First-principles data

[r2SCAN] Sc2SSe2 (Immm): longest distance from Sc to its first shell of neighbours = 2.711 Å
[r2SCAN] Sc2BaTe4O12 (P-1): longest distance from Sc to its first shell of neighbours = 2.214 Å